r²SCAN+U gives orthorhombic Li5CrCl8 (Cmmm) a constant-volume heat capacity at 50 K of 70 J/(mol K), a constant-volume heat capacity at 100 K of 188 J/(mol K), a constant-volume heat capacity at 200 K of 290 J/(mol K), a constant-volume heat capacity at 298 K of 319 J/(mol K), a constant-volume heat capacity at 600 K of 342 J/(mol K) and a constant-volume heat capacity at 1000 K of 346 J/(mol K).